spin-polarised G0W0@HSE06 (with r²SCAN+U's spin-orbit coupling added) predicts that CdNi3XeO8 [R-3m] (start: HSE06) has a SOC-corrected G₀W₀ bandgap (HSE06 starting point) of 3.34 eV, an exchange splitting of the conduction band minimum from G0W0 on top of HSE06 including spin-orbit coupling of 0.00 eV and a separation between the CBM and the lowest empty d state in spin-orbit-corrected one-shot GW starting from HSE06 of 2.20 eV.
spin-polarised G0W0@HSE06 (with r²SCAN+U's spin-orbit coupling added) gives cadmium manganese telluride (Cd2MnTe3) [P3m1] (start: HSE06) a SOC-corrected G₀W₀ bandgap (HSE06 starting point) of 2.09 eV and an exchange splitting of the conduction band minimum from G0W0 on top of HSE06 including spin-orbit coupling of 0.00 eV.